Formula & Space group & Case & Method & Remark & Result & observed \\
\hline
MgScNpO6 & P-31c & - & r²SCAN & - & energy of formation -3.00 eV/atom & - \\
hexagonal Ba$_{3}$Fe$_{2}$PtO$_{9}$ & P6$_{3}$mc, No. 186 & - & r²SCAN & - & nearest neighbours (Fe–O) 1.81 Å; nearest neighbours (Pt–O) 1.99 Å; nearest neighbours (Ba–O) 2.84 Å & - \\
monoclinic KTlCuBr$_{4}$ & P2$_{1}$/m, No. 11 & - & r²SCAN+rVV10 shifted to the HSE06 gap & - & calculated onset above band gap 0.10 eV; onset of direct absorption at 10 per μm 1.98 eV; efficiency of an ideal solar cell 0.5 μm thick by direct absorption 29.7 % & - \\
wurtzite AlN & P63mc & Li on Al's site next to Zn on Al's site & HSE06 & shallow levels aren't counted & highest stable charge 1 e; lowest stable charge -3 e & - \\
monoclinic AcH$_{2}$F$_{6}$ & C2/m, No. 12 & - & HSE06 & - & calculated least direct gap 4.12 eV; calculated band gap with spin-orbit coupling 3.98 eV & - \\
BaSrSn & F-43m & - & r²SCAN & - & energy above hull 68 meV/atom; cohesive energy 3.09 eV/atom; density 4.09 g/cm³; formation energy with spin-orbit coupling -0.725 eV/atom & - \\
CsSb(SO4)F2 & Pna21 & - & r²SCAN & - & quadrupole coupling size (Sb) 501 MHz; highest NQR line (Sb) 149 MHz; field gradient Vzz (S) -3.40 ×10²¹ V/m²; field gradient's asymmetry (S) 0.66; quadrupole coupling size (S) 5.71 MHz; highest NQR line (S) 3.05 MHz & - \\
orthorhombic Hf$_{2}$ZrN$_{4}$ & Cmcm, No. 63 & - & r²SCAN+rVV10 & - & density 10.05 g/cm³; energy above competing phases -9 meV/atom; cohesive energy 7.44 eV/atom & - \\
telluronevskite (Bi$_{3}$TeSe$_{2}$) & P$\bar{3}$m1, No. 164 & - & r²SCAN+rVV10 & - & interband ε2 (0.5 eV) 12; interband ε2 (0.75 eV) 11; interband ε2 (1 eV) 12; interband ε2 (1.25 eV) 11; interband ε2 (1.5 eV) 14; interband ε2 (2 eV) 25 & - \\
tetragonal LaYMgAl & P4mm, No. 99 & - & HSE06 & - & calculated band gap 0.00 eV & - \\
rhombohedral NaBe$_{4}$As$_{3}$ & R$\bar{3}$m, No. 166 & - & PBEsol & - & volume 15.8 Å³/atom & - \\
triclinic Cu$_{2}$WO$_{4}$ & P$\bar{1}$, No. 2 & Mg replacing Cu ($\mathrm{Mg_{Cu}}$), 2i site at (0.22, 0.7, 0.4) & r²SCAN with HSE06 band edges & further charges may be stable & emission width at 300 K (hole capture at charge 0) 0.38 eV & - \\
tetragonal Ti$_{6}$MnGe & P$\bar{4}$m2, No. 115 & - & r²SCAN & - & volume 16.2 Å³/atom & - \\
orthorhombic ZrBi & Cmcm, No. 63 & (001) face, terminated by Bi over Zr & r²SCAN & - & work function 4.49 eV & - \\
FePt(001)/FeCo(110) interface & - & - & r²SCAN+rVV10 & - & work of separation 4.77 J/m²; shortest distance across 2.31 Å; contact potential -0.496 eV & - \\
HfMnAl & Amm2 & - & r²SCAN & - & energy of formation -0.39 eV/atom & - \\
monoclinic MgAsS$_{3}$ & C2/m, No. 12 & T = 300 K & r²SCAN+rVV10 & - & lattice thermal conductivity 6.9 W/(m K); isotopically pure lattice thermal conductivity 6.9 W/(m K); lattice thermal conductivity in 100 nm grains 4.1 W/(m K); lattice thermal diffusivity 4.1 mm²/s; isochoric heat capacity 1.69 MJ/(m³ K); heat capacity weighted anharmonic linewidth percent of frequency 1.4 & - \\
Mn3FeV2F12 & P2 & - & r²SCAN+U & - & shear modulus 32 GPa; Young's modulus 85 GPa & - \\
type-II clathrate Ge & - & - & r²SCAN & - & mean linear thermal expansion (100 K) 3.0 ppm/K; mean linear thermal expansion (200 K) 5.7 ppm/K; mean linear thermal expansion (300 K) 6.5 ppm/K; mean linear thermal expansion (400 K) 6.8 ppm/K; mean linear thermal expansion (500 K) 7.0 ppm/K; mean linear thermal expansion (700 K) 7.1 ppm/K & Ge (diamond cubic, Fd-3m): linear thermal expansion coefficient 5.75 10⁻⁶/K (298 K) \\
CdSiAs2 & Amm2 & - & PET-OMat-S (machine-learned potential) & - & shear modulus (Hill average) 14.95 GPa; Young's modulus (Hill average) 40.77 GPa; highest zone-centre vibration of the computed cell 382.0 cm⁻¹; energy relative to the I-42d order 118.4 meV/atom; Poisson's ratio (Hill average) 0.363; longitudinal speed of sound in a polycrystal 3.853 km/s & - \\
orthorhombic ordered Ta$_{0.5}$Nb$_{0.5}$W$_{3}$S$_{6}$Se$_{2}$ & Imm2, No. 44 & - & r²SCAN+D3(BJ) & - & energy of formation -0.94 eV/atom & - \\
BiGaSe3 & Ama2 & electrons & HSE06 + spin-orbit coupling & - & Seebeck coefficient at 300 K (doping 1e+18 per cm³) -377 μV/K; Seebeck coefficient at 300 K (doping 1e+19 per cm³) -193 μV/K; Seebeck coefficient at 300 K (doping 1e+20 per cm³) -87 μV/K; Seebeck coefficient at 300 K (doping 1e+21 per cm³) -34 μV/K & - \\
V0.25Mn0.75O2 & P42/mnm & random alloy & r²SCAN+U & - & mean nearest neighbour distances (V–O) 1.91 Å; mean nearest neighbour distances (Mn–O) 1.89 Å & - \\
monoclinic PbV$_{2}$O$_{6}$ & C2/m, No. 12 & electrons & r²SCAN + spin-orbit coupling & The electrons are so heavy that they may hop rather than move in bands, which the calculation assumes & Seebeck coefficient at 900 K (doping 1e+18 per cm³) -860 μV/K; Seebeck coefficient at 900 K (doping 1e+19 per cm³) -662 μV/K; Seebeck coefficient at 900 K (doping 1e+20 per cm³) -463 μV/K; Seebeck coefficient at 900 K (doping 1e+21 per cm³) -262 μV/K & - \\
orthorhombic Fe$_{3}$Ni$_{4}$Zn & Pmmm, No. 47 & - & r²SCAN + spin-orbit coupling & - & spin magnetisation 1.43 T & - \\
bixbyite Ti2O3 & Ia-3 & double counting: following, bands: pbesol, kelvin: 600 & PBEsol+DMFT at 600 K, paramagnetic & - & gap of the paramagnet by DMFT 0.0 eV; paramagnet's largest lasting local moment along one axis by DMFT 0.95 μB; largest instantaneous local moment along one axis by DMFT 1.32 μB & Ti2O3 (α, R-3c): band gap 0.1 eV (approximate value) \\
ordered Hf$_{0.5}$Zr$_{0.5}$O$_{2}$ & Pc, No. 7 & defect pair of La replacing Zr and Ta replacing Hf ($\mathrm{La_{Zr}}$–$\mathrm{Ta_{Hf}}$), ordered mixed crystal & r²SCAN & - & binding energy (positive if they attract) (La_Zr(0) + Ta_Hf(+1) → La_Zr–Ta_Hf(+1)) 0.16 eV; binding energy (positive if they attract) (La_Zr(-1) + Ta_Hf(+1) → La_Zr–Ta_Hf(0)) 0.31 eV; binding energy (positive if they attract) (La_Zr(-1) + Ta_Hf(0) → La_Zr–Ta_Hf(-1)) 0.19 eV & - \\
Y2Pt9Sb & P4/mmm & Bi substituting for Sb, 1 in 4 & r²SCAN+SOC & - & density of states within about 0.4 eV of the Fermi level 0.487 states/eV per atom & - \\
orthorhombic Np1 O6 Sb1 Tl1 & Imma, No. 74 & - & r²SCAN & - & volume 17.0 Å³/atom & - \\
cubic Mn$_{2}$GaS$_{4}$ & Fd$\bar{3}$m, No. 227 & - & r²SCAN & - & net moment 1.28 μB/atom & - \\
tetragonal NiIn$_{3}$ & P4$_{2}$/mnm, No. 136 & Pb replacing In ($\mathrm{Pb_{In}}$) (6-fold site), 1 of 24 replaced & HSE06 & - & density of states within about 0.4 eV of the Fermi level 0.381 states/eV per atom & - \\
YCu8Zn3 & P3m1 & - & r²SCAN & - & unscreened plasma energy of free electrons 4.31 eV; least unscreened plasma energy over polarisations 3.53 eV; lowest plasmon 11.53 eV; plasmonic quality −ε1/ε2 at 633 nm 0.91; sunlight absorbed by an opaque piece 27 %; daylight through a 10 nm film 29 % & - \\